{"formula": "Ba2HgTaO6", "sg": "Fm-3m", "xc": "r2SCAN", "bulk modulus [GPa]": 130}
{"formula": "Cs2K3NaCl6", "sg": "C2/m, No. 12", "xc": "r2SCAN+rVV10", "volume [Å³ per atom]": 33}
{"formula": "ZrV2C", "sg": "Cmcm, No. 63", "xc": "optB88-vdW", "remark": "doubtful: it includes the strain energy of another functional's geometry", "formation energy [eV per atom]": -0.4}
{"formula": "LaInTe2", "sg": "R3m, No. 160", "xc": "PBEsol", "formation energy [eV per atom]": -1.0}
{"formula": "YRh2Al5", "sg": "Immm, No. 71", "xc": "r2SCAN", "electrons per atom (filled shells, Y 4d)": 1.9, "band centre from the Fermi level (filled shells, Y 4d) [eV]": -2.24, "electrons per atom (filled shells, Rh 4d)": 8.6, "band centre from the Fermi level (filled shells, Rh 4d) [eV]": -3.12, "electrons per atom (filled shells, Al 3p)": 2.1, "band centre from the Fermi level (filled shells, Al 3p) [eV]": -3.57}
{"formula": "C13H18ClNO", "sg": "P-1, No. 2", "xc": "r2SCAN+rVV10", "volume [Å³ per atom]": 9}
{"formula": "NiPt12Cu6", "sg": "R-3, No. 148", "xc": "r2SCAN", "electrons per atom (filled shells, Ni 3d)": 8.8, "band centre from the Fermi level (filled shells, Ni 3d) [eV]": -1.74, "electrons per atom (filled shells, Pt 5d)": 9.0, "band centre from the Fermi level (filled shells, Pt 5d) [eV]": -3.41, "electrons per atom (filled shells, Cu 3d)": 9.7, "band centre from the Fermi level (filled shells, Cu 3d) [eV]": -2.37}
{"formula": "monoclinic Nb2Se3 (10-1) on an orthorhombic As2O5 (101) substrate", "xc": "r2SCAN+rVV10", "remark": "this method failed a lab check: work of separation", "work of separation [J/m²]": 0.81}
{"formula": "NiBeZn2S4", "sg": "I-42m, No. 121", "xc": "PBEsol", "reflectance at 589 nm [%]": 25.08, "refractive index at 589 nm": 2.735, "extinction coefficient at 589 nm": 0.807, "refractive index at 193 nm": 2.655, "extinction coefficient at 193 nm": 1.946}
{"formula": "La3Ni2In4", "sg": "C2/m", "xc": "r2SCAN", "electrons per atom (filled shells, In 5s)": 1.1, "band centre from the Fermi level (filled shells, In 5s) [eV]": -5.58, "electrons per atom (filled shells, In 5p)": 2.1, "band centre from the Fermi level (filled shells, In 5p) [eV]": -1.89}
{"formula": "Ba4SSe3", "sg": "R-3m, No. 166", "case": "V_{Ba}^× (next to 3 S and 3 Se), 32-atom cell, chemical potentials of the pure elements", "xc": "PET-OMat-S (machine-learned potential)", "formation energy [eV]": 6.3}
{"formula": "ytterbium dichloride (YbCl2)", "sg": "Pnnm, No. 58", "case": "in the unit cell of YbBr2", "xc": "HSE06", "elastic Debye temperature [K]": 172.5}
{"formula": "Ba3MgRu2O9", "sg": "P-3m1, No. 164", "xc": "HSE06", "calculated band gap [eV]": 2.5}
{"formula": "ZrIr6Ga5", "sg": "Cmmm", "xc": "r2SCAN", "states at the Fermi level per eV per atom of its element (Zr 4d)": 0.19, "states at the Fermi level per eV per atom of its element (Ir 5d)": 0.27, "states at the Fermi level per eV per atom of its element (Ga 4s)": 0.029, "states at the Fermi level per eV per atom of its element (Ga 4p)": 0.10}
{"formula": "BeTe", "sg": "F-43m", "xc": "an optimally tuned hybrid (PBE-based)", "tuned share of exact exchange at short range [%]": 35.2, "spread of the Wannier function that it's tuned on [Å²]": 2.81}
{"formula": "LaZnIn", "sg": "P6_3/mmc, No. 194", "xc": "r2SCAN", "electrons per atom (filled shells, La 5d)": 2.3, "band centre from the Fermi level (filled shells, La 5d) [eV]": -1.83, "electrons per atom (filled shells, La 4f)": 0.1, "band centre from the Fermi level (filled shells, La 4f) [eV]": -1.21, "electrons per atom (filled shells, Zn 3d)": 9.9, "band centre from the Fermi level (filled shells, Zn 3d) [eV]": -7.31}